First-principles data

## Fe5Pt (Cmmm)
GGA-PBEsol results
ρ<sub>a</sub>(300 K): 3.9 μΩ cm
ρ (I ∥ b) at 300 K: 3.6 μΩ cm
c-axis resistivity at 300 K: 4.8 μΩ cm

## HoAu2 (I4/mmm)
r²SCAN results
ρ<sub>a</sub>(300 K): 11 μΩ cm
c-axis resistivity at 300 K: 8.2 μΩ cm